Task: estimate the PET-OMat-S (machine-learned potential) result for Ge substituting for Al (site 1 of 2) in MgZr12Al3 (space group P4/mmm) (1 in 6).
Answer: substitution energy E_sub -0.25 eV

Q: What does r2SCAN+rVV10 shifted to the HSE06 gap give for KSn3As3 (space group No. 62)?
A: The zero-frequency electronic refractive index is 3.61, the ε∞ is 13.0, the RI at 589 nm is 4.58, the long-wavelength birefringence is 0.106, the optical anisotropy Δn (589 nm) is 1.099 and the lowest photon energy with direct absorption coefficient α_dir ≥ 1 μm⁻¹ is 1.20 eV.